## FeB4O7 (P2_1/m)
r2SCAN+U results
net magnetic moment: 0.00 μB/formula unit

## Ca6Ni7 (R-3m)
r2SCAN meta-GGA results
remark: the magnetic order is undecided
net magnetic moment: 0.35 μB/formula unit

## alpha-CuInSe2
r2SCAN meta-GGA results
net magnetic moment: 0.00 μB/formula unit

## YFeF6 (C2/m)
r2SCAN meta-GGA results
remark: other calculations of this phase find no net moment
net magnetic moment: 5.00 μB/formula unit

## SrNiF4 (Cmc2_1)
HSE06 hybrid DFT results
remark: not the ground state
net magnetic moment: 2.00 μB/formula unit

## WO2 (P2_1)
r2SCAN+U results
net magnetic moment: 0.00 μB/formula unit

## Co6Ag2FeNi (Amm2)
r2SCAN meta-GGA results
remark: another spin order may be lower
net magnetic moment: 14.85 μB/formula unit

## LuTbFe4 (F-43m)
DFT (PBE) results
remark: another spin order may be lower
net magnetic moment: 0.61 μB/formula unit